orthorhombic AlCo$_2$La$_2$ [Cmmm] was studied in r2SCAN meta-GGA, where its ΔE$_{hull}$ equals 119 meV/atom, its crystal binding energy relative to isolated atoms equals 4.31 eV/atom, its total DOS at the Fermi energy equals 0.51 per eV per atom, its bare Sommerfeld coefficient equals 6.00 mJ/(mol K²) and its mass density equals 6.24 g/cc.

trigonal In$_4$Ag$_3$ [P$\bar{3}$] was studied in r2SCAN meta-GGA, where its ΔE$_{hull}$ equals 63 meV/atom, its crystal binding energy relative to isolated atoms equals 2.60 eV/atom, its total DOS at the Fermi energy equals 0.30 per eV per atom, its bare Sommerfeld coefficient equals 4.97 mJ/(mol K²) and its mass density equals 8.46 g/cc.

orthorhombic Ni$_2$MgGe [Cmcm] was studied in r2SCAN meta-GGA, where its ΔE$_{hull}$ equals 106 meV/atom, its crystal binding energy relative to isolated atoms equals 3.98 eV/atom, its total DOS at the Fermi energy equals 0.32 per eV per atom, its bare Sommerfeld coefficient equals 3.00 mJ/(mol K²) and its mass density equals 6.57 g/cc.

Within r2SCAN meta-GGA, Fe5Ni6Pd [Cmmm] is found to have a ΔE$_{hull}$ of 33 meV/atom, a crystal binding energy relative to isolated atoms of 4.70 eV/atom, a total DOS at the Fermi energy of 0.70 per eV per atom, a bare Sommerfeld coefficient of 19.8 mJ/(mol K²) and a mass density of 8.87 g/cc.